Calculated properties

Formula, Space group, Method, Result
monoclinic potassium sodium gold phosphide KNaAuP, P21/m, r2SCAN+rVV10, unit cell volume 193.7 Å³; number of atoms in the cell 8
tetragonal Co-Cu-Al compound CoCuAl2, P4/mmm, DFT (PBEsol), unit cell volume (4 atoms) 48.22 Å³
tetragonal sodium ruthenium oxide Na4RuO4, I4/m, r2SCAN meta-GGA, unit cell volume (Z = 2) 236.7 Å³; volume per atom 13.15 Å³
cubic bismuth scandium oxide BiSc3O6, Ia-3, HSE06 hybrid DFT, unit cell volume (80 atoms) 1046 Å³